First-principles data

crystal & space group & system & functional & remark & result \\
\hline
InAl$_2$As$_3$ & Cc, #9 & antisite arsenic on the indium sublattice (AsIn) & r²SCAN+rVV10 with HSE06 band edges & - & zero phonon line (electron capture at charge +1) 1.18 eV; relaxation energy (electron capture at charge +1) 0.19 eV; mean phonon energy (electron capture at charge +1) 29 meV; lower bound on the Huang Rhys factor (electron capture at charge +1) 6.7; classical barrier to nonradiative capture (electron capture at charge +1) 1.24 eV; emission peak if radiative (electron capture at charge +1) 0.98 eV \\
CdBeSe$_2$ & Pna2$_1$, #33 & nickel-for-cadmium substitution (NiCd) & r²SCAN with HSE06 band edges & further charges may be stable & zero phonon line (hole capture at charge -1) 1.89 eV; relaxation energy (hole capture at charge -1) 0.20 eV; mean phonon energy (hole capture at charge -1) 45 meV; lower bound on the Huang Rhys factor (hole capture at charge -1) 4.4; classical barrier to nonradiative capture (hole capture at charge -1) 3.66 eV; emission peak if radiative (hole capture at charge -1) 1.70 eV \\
tetragonal potassium acid fluoride & - & interstitial copper atom ($\mathrm{Cu_{i}}$) & r²SCAN with HSE06 band edges & - & zero phonon line (electron capture at charge +2) 5.92 eV; relaxation energy (electron capture at charge +2) 2.42 eV; mean phonon energy (electron capture at charge +2) 105 meV; classical barrier to nonradiative capture (electron capture at charge +2) 1.27 eV; emission peak if radiative (electron capture at charge +2) 3.51 eV; emission width at 300 K (electron capture at charge +2) 1.21 eV \\
Si$_2$(CN$_2$)N$_2$ & Aea2, #41 & chromium-for-carbon substitution (CrC) & DFT-HSE06 & - & zero phonon line (hole capture at charge -1) 3.98 eV; relaxation energy (hole capture at charge -1) 1.85 eV; mean phonon energy (hole capture at charge -1) 71 meV; classical barrier to nonradiative capture (hole capture at charge -1) 0.61 eV; emission peak if radiative (hole capture at charge -1) 2.12 eV; emission width at 300 K (hole capture at charge -1) 0.91 eV \\
CaMgSe2 & R-3m & interstitial Se & r²SCAN with HSE06 band edges & - & zero phonon line (electron capture at charge +1) 2.83 eV; relaxation energy (electron capture at charge +1) 0.43 eV; mean phonon energy (electron capture at charge +1) 28 meV; lower bound on the Huang Rhys factor (electron capture at charge +1) 15.6; classical barrier to nonradiative capture (electron capture at charge +1) 3.35 eV; emission peak if radiative (electron capture at charge +1) 2.40 eV \\
Zr$_2$WO$_4$(PO$_4$)$_2$ (zirconium phosphate tungstate) & Pbcn, #60 & interstitial hydrogen atom ($\mathrm{H_{i}}$) & r²SCAN with HSE06 band edges & - & zero phonon line (hole capture at charge 0) 3.90 eV; relaxation energy (hole capture at charge 0) 1.42 eV; mean phonon energy (hole capture at charge 0) 94 meV; lower bound on the Huang Rhys factor (hole capture at charge 0) 15.1; classical barrier to nonradiative capture (hole capture at charge 0) 1.09 eV; emission peak if radiative (hole capture at charge 0) 2.48 eV \\
CaAl4O7 & C2/c & N on O's site, site 8f at 0.19 0.44 0.08 & r²SCAN with HSE06 band edges & - & zero phonon line (electron capture at charge 0) 3.46 eV; relaxation energy (electron capture at charge 0) 1.58 eV; mean phonon energy (electron capture at charge 0) 72 meV; lower bound on the Huang Rhys factor (electron capture at charge 0) 22.1; classical barrier to nonradiative capture (electron capture at charge 0) 0.56 eV; emission peak if radiative (electron capture at charge 0) 1.88 eV \\
Cs3AsS4 & Pnma & S vacancy, site 4c at 0.21 0.25 0.75 & r²SCAN+rVV10 with HSE06 band edges & further charges may be stable; From another starting structure this defect rearranged the whole cell, so a lower form exists, its energies are upper limits, and its levels may be wrong & zero phonon line (electron capture at charge +1) 2.50 eV; relaxation energy (electron capture at charge +1) 0.89 eV; mean phonon energy (electron capture at charge +1) 34 meV; lower bound on the Huang Rhys factor (electron capture at charge +1) 26.3; classical barrier to nonradiative capture (electron capture at charge +1) 0.73 eV; emission peak if radiative (electron capture at charge +1) 1.61 eV \\
RbH$_2$PO$_3$ (rubidium dihydrogen phosphite) & P2$_1$/c, #14 & carbon-for-oxygen substitution (CO), site 4e at 0.33 0.13 0.76 & r²SCAN with HSE06 band edges & - & zero phonon line (electron capture at charge 0) 4.69 eV; relaxation energy (electron capture at charge 0) 3.61 eV; mean phonon energy (electron capture at charge 0) 61 meV; lower bound on the Huang Rhys factor (electron capture at charge 0) 59.4; classical barrier to nonradiative capture (electron capture at charge 0) 0.08 eV \\
Hg$_2$P$_2$O$_7$·2H$_2$O & P$\bar{1}$, #2 & sulfur-for-oxygen substitution (SO), site 2i at 0.16 0.76 0.02 & r²SCAN with HSE06 band edges & further charges may be stable & zero phonon line (electron capture at charge +1) 2.89 eV; relaxation energy (electron capture at charge +1) 1.09 eV; mean phonon energy (electron capture at charge +1) 60 meV; classical barrier to nonradiative capture (electron capture at charge +1) 0.75 eV; emission peak if radiative (electron capture at charge +1) 1.80 eV; emission width at 300 K (electron capture at charge +1) 0.66 eV \\
Cu$_2$Al$_2$Te$_3$S & C2, #5 & silicon-for-aluminum substitution (SiAl) & r²SCAN+rVV10 with HSE06 band edges & - & zero phonon line (hole capture at charge 0) 1.38 eV; relaxation energy (hole capture at charge 0) 0.35 eV; mean phonon energy (hole capture at charge 0) 24 meV; lower bound on the Huang Rhys factor (hole capture at charge 0) 14.6; classical barrier to nonradiative capture (hole capture at charge 0) 0.75 eV; emission peak if radiative (hole capture at charge 0) 1.03 eV \\
MgZn$_3$S$_4$ & I$\bar{4}$2m, #121 & antisite zinc on the sulfur sublattice (ZnS) & r²SCAN with HSE06 band edges & - & zero phonon line (hole capture at charge +1) 1.89 eV; relaxation energy (hole capture at charge +1) 0.77 eV; mean phonon energy (hole capture at charge +1) 22 meV; lower bound on the Huang Rhys factor (hole capture at charge +1) 35.5; classical barrier to nonradiative capture (hole capture at charge +1) 0.41 eV; emission peak if radiative (hole capture at charge +1) 1.12 eV \\
orthorhombic perovskite strontium hafnium oxide & Pnma, #62 & nitrogen-for-oxygen substitution (NO), site 8d at 0.22 0.54 0.72 & DFT-HSE06 & further charges may be stable & zero phonon line (electron capture at charge 0) 3.66 eV; relaxation energy (electron capture at charge 0) 1.20 eV; mean phonon energy (electron capture at charge 0) 52 meV; lower bound on the Huang Rhys factor (electron capture at charge 0) 23.1; classical barrier to nonradiative capture (electron capture at charge 0) 1.26 eV; emission peak if radiative (electron capture at charge 0) 2.46 eV \\
kesterite-type copper magnesium tin selenide & - & antisite tin on the magnesium sublattice (SnMg) & r²SCAN with HSE06 band edges & further charges may be stable & zero phonon line (hole capture at charge +1) 0.59 eV; relaxation energy (hole capture at charge +1) 0.27 eV; mean phonon energy (hole capture at charge +1) 18 meV; lower bound on the Huang Rhys factor (hole capture at charge +1) 15.2; classical barrier to nonradiative capture (hole capture at charge +1) 0.10 eV; emission peak if radiative (hole capture at charge +1) 0.32 eV \\
rosiaite-type calcium metaantimonate & - & tungsten-for-antimony substitution (WSb) & r²SCAN with HSE06 band edges & - & zero phonon line (hole capture at charge 0) 3.73 eV; relaxation energy (hole capture at charge 0) 0.81 eV; mean phonon energy (hole capture at charge 0) 82 meV; lower bound on the Huang Rhys factor (hole capture at charge 0) 9.9; classical barrier to nonradiative capture (hole capture at charge 0) 2.64 eV; emission peak if radiative (hole capture at charge 0) 2.92 eV \\
Mg$_3$HgS$_4$ & P$\bar{4}$3m, #215 & chromium-for-magnesium substitution (CrMg) & r²SCAN with HSE06 band edges & further charges may be stable & zero phonon line (hole capture at charge 0) 1.61 eV; relaxation energy (hole capture at charge 0) 0.53 eV; mean phonon energy (hole capture at charge 0) 31 meV; lower bound on the Huang Rhys factor (hole capture at charge 0) 16.8; classical barrier to nonradiative capture (hole capture at charge 0) 0.56 eV; emission peak if radiative (hole capture at charge 0) 1.08 eV \\
Ba$_4$Hf$_3$O$_{10}$ & I4/mmm, #139 & vanadium-for-hafnium substitution, site 4e at 0 0 0.14 & r²SCAN with HSE06 band edges & - & zero phonon line (electron capture at charge +1) 2.97 eV; relaxation energy (electron capture at charge +1) 0.90 eV; mean phonon energy (electron capture at charge +1) 72 meV; lower bound on the Huang Rhys factor (electron capture at charge +1) 12.5; emission peak if radiative (electron capture at charge +1) 2.07 eV \\
stibioclaudetite (SbAsO$_3$) & P2$_1$/c, #14 & germanium-for-arsenic substitution (GeAs) & r²SCAN+rVV10 with HSE06 band edges & further charges may be stable & zero phonon line (electron capture at charge 0) 2.72 eV; relaxation energy (electron capture at charge 0) 0.86 eV; mean phonon energy (electron capture at charge 0) 64 meV; lower bound on the Huang Rhys factor (electron capture at charge 0) 13.6; classical barrier to nonradiative capture (electron capture at charge 0) 1.00 eV; emission peak if radiative (electron capture at charge 0) 1.86 eV \\
HfV$_2$O$_7$ (hafnium vanadate) & Pa$\bar{3}$, #205 & missing oxygen atom ($\mathrm{Va_{O}}$), site 24d at 0.06 0.7 0.41 & r²SCAN with HSE06 band edges & further charges may be stable & zero phonon line (hole capture at charge +1) 3.16 eV; mean phonon energy (hole capture at charge +1) 99 meV; emission peak if radiative (hole capture at charge +1) 2.53 eV \\
tetragonal LaVO4 & I41/amd & interstitial La & r²SCAN with HSE06 band edges & further charges may be stable & zero phonon line (hole capture at charge +2) 3.02 eV; relaxation energy (hole capture at charge +2) 1.15 eV; mean phonon energy (hole capture at charge +2) 74 meV; lower bound on the Huang Rhys factor (hole capture at charge +2) 15.6; classical barrier to nonradiative capture (hole capture at charge +2) 0.76 eV; emission peak if radiative (hole capture at charge +2) 1.87 eV \\
MgZn$_2$(AsO$_4$)$_2$ & P2$_1$/c, #14 & lithium-for-zinc substitution (LiZn) & r²SCAN with HSE06 band edges & further charges may be stable & zero phonon line (electron capture at charge 0) 3.36 eV; relaxation energy (electron capture at charge 0) 1.31 eV; mean phonon energy (electron capture at charge 0) 62 meV; lower bound on the Huang Rhys factor (electron capture at charge 0) 21.0; classical barrier to nonradiative capture (electron capture at charge 0) 0.81 eV; emission peak if radiative (electron capture at charge 0) 2.05 eV \\
orthorhombic scandium(III) molybdate & - & carbon-for-oxygen substitution (CO), site 8d at 0.17 0.36 0.2 & r²SCAN with HSE06 band edges & further charges may be stable & zero phonon line (electron capture at charge +3) 2.82 eV; relaxation energy (electron capture at charge +3) 1.75 eV; mean phonon energy (electron capture at charge +3) 32 meV; lower bound on the Huang Rhys factor (electron capture at charge +3) 54.9; classical barrier to nonradiative capture (electron capture at charge +3) 0.16 eV; emission peak if radiative (electron capture at charge +3) 1.07 eV \\
Pd3P2S8 & P-3m1 & interstitial Cu & r²SCAN+rVV10 with HSE06 band edges & - & zero phonon line (hole capture at charge 0) 1.97 eV; relaxation energy (hole capture at charge 0) 0.10 eV; mean phonon energy (hole capture at charge 0) 37 meV; lower bound on the Huang Rhys factor (hole capture at charge 0) 2.8; classical barrier to nonradiative capture (hole capture at charge 0) 8.46 eV; emission peak if radiative (hole capture at charge 0) 1.87 eV \\
Y2ZnS4 & Pnma & Li on Zn's site & r²SCAN with HSE06 band edges & further charges may be stable & zero phonon line (electron capture at charge 0) 2.95 eV; relaxation energy (electron capture at charge 0) 0.59 eV; mean phonon energy (electron capture at charge 0) 29 meV; lower bound on the Huang Rhys factor (electron capture at charge 0) 20.7; classical barrier to nonradiative capture (electron capture at charge 0) 2.34 eV; emission peak if radiative (electron capture at charge 0) 2.35 eV \\
HfAs$_2$O$_7$ (hafnium pyroarsenate) & P2$_1$/c, #14 & aluminum-for-hafnium substitution (AlHf) & r²SCAN with HSE06 band edges & further charges may be stable & zero phonon line (electron capture at charge 0) 4.39 eV; relaxation energy (electron capture at charge 0) 1.62 eV; mean phonon energy (electron capture at charge 0) 72 meV; lower bound on the Huang Rhys factor (electron capture at charge 0) 22.5; classical barrier to nonradiative capture (electron capture at charge 0) 1.18 eV; emission peak if radiative (electron capture at charge 0) 2.76 eV \\
V2O3(SeO4)2 & C2/c & S on O's site, site 8f at 0.1 0.11 0.62 & r²SCAN with HSE06 band edges & further charges may be stable & zero phonon line (electron capture at charge +1) 1.99 eV; relaxation energy (electron capture at charge +1) 0.70 eV; mean phonon energy (electron capture at charge +1) 62 meV; lower bound on the Huang Rhys factor (electron capture at charge +1) 11.3; classical barrier to nonradiative capture (electron capture at charge +1) 0.59 eV; emission peak if radiative (electron capture at charge +1) 1.29 eV \\
C$_6$H$_5$Cu$_2$N$_5$ & P2$_1$/c, #14 & oxygen-for-nitrogen substitution (ON), site 4e at 0.29 0.06 0.78 & r²SCAN+rVV10 with HSE06 band edges & further charges may be stable & zero phonon line (hole capture at charge 0) 2.00 eV; relaxation energy (hole capture at charge 0) 0.27 eV; mean phonon energy (hole capture at charge 0) 102 meV; classical barrier to nonradiative capture (hole capture at charge 0) 2.75 eV; emission peak if radiative (hole capture at charge 0) 1.73 eV; emission width at 300 K (hole capture at charge 0) 0.40 eV \\
Sc$_2$O$_2$S (scandium oxysulphide) & P6$_3$/mmc, #194 & native sulfur interstitial ($\mathrm{S_{i}}$) & r²SCAN with HSE06 band edges & - & zero phonon line (electron capture at charge +1) 2.46 eV; relaxation energy (electron capture at charge +1) 0.54 eV; emission peak if radiative (electron capture at charge +1) 1.92 eV; emission width at 300 K (electron capture at charge +1) 0.45 eV \\
Bi$_6$MgO$_8$(SO$_4$)$_2$ & C2, #5 & aluminum-for-magnesium substitution (AlMg) & r²SCAN with HSE06 band edges & - & zero phonon line (hole capture at charge 0) 3.79 eV; relaxation energy (hole capture at charge 0) 1.42 eV; mean phonon energy (hole capture at charge 0) 42 meV; classical barrier to nonradiative capture (hole capture at charge 0) 0.99 eV; emission peak if radiative (hole capture at charge 0) 2.37 eV; emission width at 300 K (hole capture at charge 0) 0.70 eV \\
In$_3$AlP$_4$ & P$\bar{4}$3m, #215 & antisite phosphorus on the indium sublattice (PIn) & r²SCAN with HSE06 band edges & - & zero phonon line (hole capture at charge +1) 1.05 eV; relaxation energy (hole capture at charge +1) 0.28 eV; mean phonon energy (hole capture at charge +1) 34 meV; lower bound on the Huang Rhys factor (hole capture at charge +1) 8.2; classical barrier to nonradiative capture (hole capture at charge +1) 0.54 eV; emission peak if radiative (hole capture at charge +1) 0.77 eV \\
YVO4 & Cmcm & Mg on Y's site & r²SCAN with HSE06 band edges & - & zero phonon line (electron capture at charge 0) 3.79 eV; relaxation energy (electron capture at charge 0) 1.12 eV; mean phonon energy (electron capture at charge 0) 80 meV; lower bound on the Huang Rhys factor (electron capture at charge 0) 14.0; classical barrier to nonradiative capture (electron capture at charge 0) 1.59 eV; emission peak if radiative (electron capture at charge 0) 2.67 eV \\
SrSnTeO$_6$ & P312, #149 & antisite tin on the strontium sublattice (SnSr) & r²SCAN with HSE06 band edges & further charges may be stable & zero phonon line (electron capture at charge +2) 2.38 eV; relaxation energy (electron capture at charge +2) 0.92 eV; mean phonon energy (electron capture at charge +2) 48 meV; lower bound on the Huang Rhys factor (electron capture at charge +2) 19.1; classical barrier to nonradiative capture (electron capture at charge +2) 0.57 eV; emission peak if radiative (electron capture at charge +2) 1.45 eV \\